formula	symmetry	functional	remark	result
KNbB2O6	R-3, no. 148	r²SCAN	-	magnetic moment per formula unit 0.00 μB
Na4CO4	I-42m, no. 121	GGA-PBE	-	total magnetic moment 0.00 μB/formula unit
Ti2Cl3I3	Amm2	DFT-LDA	-	net moment per formula unit 0.21 μB
Hg2LuLi	Fm-3m, no. 225	r²SCAN	-	total spin moment per formula unit 0.00 μB
AlBaGeH	P3m1, no. 156	r²SCAN	-	net moment 0.00 μB/formula unit
SrBaO2	R-3m, no. 166	HSEsol	-	magnetic moment 0.00 μB per formula unit
LiCrP2O7	C2	r2SCAN+U	-	net magnetic moment 0.00 μB per formula unit
Ni3KCs2O6	P6/mmm, no. 191	r2SCAN+U	-	total spin moment 0.00 μB/formula unit
ThSnPo	I4/mmm	r²SCAN	-	magnetic moment 0.00 μB per formula unit
Pd2In	P63/mmc	r²SCAN	-	magnetic moment 0.00 μB per formula unit
NiIrBa2O6	Fm-3m, no. 225	r2SCAN+rVV10	other calculations of this phase find no net moment	net magnetic moment per formula unit 5.0 μB
V4Li2O9	C2/c, no. 15	PBE+U	another spin order may be lower	net moment per formula unit 4.00 μB
Fe3LaO4	Pm-3n, no. 223	GGA-PBEsol	another spin order may be lower	net moment per formula unit 7.10 μB
Be3Mn4Si3O12S	P-43n	r2SCAN+D3	D3 may have made this false; in its own antiferromagnetic order	magnetic moment per formula unit 0.00 μB
AsTeS3	P21/m	r2SCAN+rVV10	-	magnetic moment 0.00 μB per formula unit
NiIrB	P21/m	r²SCAN	-	net moment 0.00 μB per formula unit
USrS2F	P4/nmm, no. 129	r²SCAN	-	total magnetic moment 0.00 μB/formula unit
CrNaAs	Pnma, no. 62	r2SCAN+rVV10	-	magnetic moment per formula unit 4.00 μB
MnNa2Ge2Se6	I4/mcm, no. 140	SCAN	in its own antiferromagnetic order	total magnetic moment 0.00 μB/formula unit
WON	P2_1/m, no. 11	r²SCAN	-	net magnetic moment 0.00 μB per formula unit
CaTi3Sb4	Fmmm	r2SCAN+rVV10	-	net moment 0.00 μB/formula unit
SnGa2MgLi4O8	C2/m, no. 12	r²SCAN	-	net moment 0.00 μB/formula unit
OsSrF6	R-3, no. 148	WC	another spin order may be lower	total magnetic moment 2.0 μB per formula unit
Ni7Pd2Fe2Mn	Pmm2, no. 25	TPSS	another spin order may be lower	total magnetic moment 14.95 μB/formula unit
AlRhCo	P3m1, no. 156	RPBE	another spin order may be lower	net moment per formula unit 1.12 μB
SnInTe	R-3m, no. 166	vdW-DF3-opt2	-	total magnetic moment per formula unit 0.00 μB
Fe3Co4Si	P4/mmm	TM	-	magnetic moment 14.34 μB per formula unit
GaSc2LiO	P4/mmm, no. 123	r²SCAN	-	magnetic moment per formula unit 0.00 μB
ZnAsP	Pna2_1, no. 33	r²SCAN	-	magnetic moment per formula unit 0.00 μB
CuNiMg3Sb3	P3m1, no. 156	r²SCAN	-	magnetic moment 0.00 μB per formula unit
Ti2Co5SiB2	P4/mbm	r²SCAN	-	total spin moment per formula unit 2.51 μB
MgMnSTe	Pmc21	HSE	another spin order may be lower	net moment per formula unit 5.0 μB